| compound | symmetry | system | functional | remark | result |
|---|---|---|---|---|---|
| HfPd<sub>5</sub>Cu<sub>2</sub> | I4/mmm | - | DFT (r2SCAN) | - | quadrupole coupling size (Cu) 0.691 MHz; highest NQR line (Cu) 0.346 MHz |
| NaAlO2 | Pna21 | holes | HSE06 + spin-orbit coupling | - | Seebeck coefficient at 900 K (doping 1e+18 per cm³) 861 μV/K; Seebeck coefficient at 900 K (doping 1e+19 per cm³) 662 μV/K; Seebeck coefficient at 900 K (doping 1e+20 per cm³) 464 μV/K; Seebeck coefficient at 900 K (doping 1e+21 per cm³) 265 μV/K |
| CaMg<sub>5</sub>Sb<sub>4</sub> | P-3m1 | - | r²SCAN and r²SCAN+rVV10 | - | static dielectric constant 20 |
| SrPbGeS4 | P21/m | - | r²SCAN+rVV10 | - | formation energy -1.1 eV/atom |
| SrNiTi(PO<sub>4</sub>)<sub>3</sub> | R3 | - | r²SCAN+U shifted to the HSE06 gap | - | refractive index at 589 nm (across c) 1.01; refractive index at 589 nm (along c) 1.03 |
| ordered BeSn<sub>0.5</sub>Ge<sub>0.5</sub>As<sub>2</sub> | I-4 | - | r²SCAN + spin-orbit coupling | The undoped crystal's own electrons and holes change the coefficient by 10 μV/K or more up to 10¹⁸ per cm³ at 900 K, and the second set's often at heavier doping and lower temperature too. Those values hang on the gap, and on giving electrons and holes the same relaxation time. r2SCAN usually makes a gap too narrow. HSE06 gives these bands a gap of 1.19 eV | undoped Seebeck coefficient (a, 600 K) -87 μV/K; undoped Seebeck coefficient (a, 900 K) -56 μV/K; undoped Seebeck coefficient (c, 600 K) 307 μV/K; undoped Seebeck coefficient (c, 900 K) 230 μV/K |
| YNbB<sub>4</sub> | Pmmm | - | DFT (r2SCAN) | - | formation energy -0.7 eV/atom |
| YRuIn | P-62m | - | DFT (r2SCAN) | - | electrons per atom (filled shells, Y 4d) 2.0; band centre from the Fermi level (filled shells, Y 4d) -2.14 eV; electrons per atom (filled shells, Ru 4d) 7.6; band centre from the Fermi level (filled shells, Ru 4d) -1.58 eV; electrons per atom (filled shells, In 5s) 1.1; band centre from the Fermi level (filled shells, In 5s) -6.07 eV |
| Pd<sub>8</sub>SbAs<sub>2</sub> (51-1) | C2/m | - | the study of adsorption in HSE06 (starting from r²SCAN's structures) | - | adsorption energy of H by HSE06 -0.39 eV; adsorption energy of S by HSE06 -1.393 eV; adsorption energy of H less that of S by HSE06 1.00 eV |
| YSc2Ru3 | P4/mmm | - | DFT (r2SCAN) | - | states at the Fermi level per eV per atom of its element (Y 4d) 0.47; states at the Fermi level per eV per atom of its element (Sc 3d) 0.40; states at the Fermi level per eV per atom of its element (Ru 4d) 0.83 |
| La<sub>3</sub>Cu<sub>2</sub>Ga<sub>9</sub> | Immm | - | DFT (r2SCAN) | - | interband ε2 (0.5 eV) 80; interband ε2 (0.75 eV) 48; interband ε2 (1 eV) 35; interband ε2 (1.25 eV) 32; interband ε2 (1.5 eV) 30; interband ε2 (2 eV) 27 |
| P4/nmm HfSiS(001) on Fm-3m CaS(100) | - | - | r²SCAN+rVV10 | this method failed a lab check: work of separation | work of separation 0.339 J/m² |